{"compound": "monoclinic BeRbP", "space_group": "C2/m, #12", "method": "HSE06", "calculated least direct gap [eV]": 2.81}
{"compound": "tetragonal TiHfN2", "space_group": "P4/nmm, #129", "method": "PBEsol", "remark": "without LO-TO splitting", "highest zone-center phonon [cm-1]": 632}
{"compound": "BaCa2F6", "space_group": "Immm", "method": "HSE06", "remark": "without LO-TO splitting", "highest zone-center phonon [cm-1]": 364}
{"compound": "hexagonal InSmO3", "space_group": "P63cm, #185", "method": "r2SCAN", "static dielectric constant": 12.6}
{"compound": "mixed-valence perovskite AuCsI3", "method": "r2SCAN+rVV10", "density [g/cm³]": 5.83, "energy above competing phases [meV/atom]": -48, "cohesive energy [eV/atom]": 2.61}
{"compound": "cubic IrCu3", "space_group": "Pm-3m, #221", "method": "r2SCAN", "remark": "doubtful", "energy of mixing from Ir and Cu in the Fm-3m structure [meV/atom]": 100.1}
{"compound": "tetragonal PbPt3P", "space_group": "P4mm, #99", "method": "PBEsol", "logarithmic mean energy of the phonons that couple [meV]": 8.9, "London penetration depth without defects [nm]": 67, "coherence length without defects [nm]": 44, "spread of the superconducting gap over the Fermi surface [%]": 38, "product of λ and the phonons' mean square energy [meV²]": 203}
{"compound": "monoclinic SnCsS2", "space_group": "C2, #5", "method": "r2SCAN+rVV10", "density [g/cm³]": 3.71, "energy above competing phases [meV/atom]": 102, "cohesive energy [eV/atom]": 3.51}
{"compound": "tetragonal B2AlAs3", "space_group": "I-4m2, #119", "method": "PBE0", "calculated band gap [eV]": 2.00}
{"compound": "α-lead tetrafluorostannate", "method": "HSE06", "calculated least direct gap [eV]": 4.37, "experiment": "PbSnF4 (fluorite, Fm-3m): band gap 3.5 eV (quenched to room temperature)"}
{"compound": "A15 trivanadium silicide", "method": "PBEsol", "remark": "without LO-TO splitting", "highest zone-center phonon [cm-1]": 352}
{"compound": "trigonal Ti3Rb2F14", "space_group": "P321, #150", "method": "r2SCAN+U", "volume [Å³/atom]": 16.4}
{"compound": "1T-HfSe2", "space_group": "P-3m1", "system": "sheet, 1 layer", "method": "PBE+D3(BJ)", "cleavage energy [J/m2]": 0.43}
{"compound": "RbAu", "space_group": "P-1", "method": "r2SCAN", "magnetic moment [μB/atom]": 0.00}
{"compound": "rhombohedral rubidium iodate (RbIO3)", "space_group": "R3m, #160", "method": "r2SCAN", "density [g/cm³]": 4.62, "energy above competing phases [meV/atom]": -114, "cohesive energy [eV/atom]": 3.12, "experiment": "density 4.471 g/cm³ (305 K)"}
{"compound": "orthorhombic Th2Ni2LaN5", "space_group": "Immm, #71", "system": "neutral missing nitrogen atom", "method": "PBEsol", "change of the net moment by a vacancy [μB]": 0.00}